Computed values

zirconium diantimonide (ZrSb2) [I4/mcm, #140]; r²SCAN; permittivity at 633 nm (ε1): 16; permittivity at 633 nm (ε2): 22
Li2TlInCl6 [R-3, #148]; r²SCAN+rVV10 shifted to the HSE06 gap; onset of direct absorption at 1 per μm: 4.60 eV; computed onset above band gap: 0.08 eV; onset of direct absorption at 10 per μm: 4.88 eV; direct absorption at 589 nm: 0.00 per μm; efficiency of an ideal solar cell 0.5 μm thick by direct absorption: 0.0 %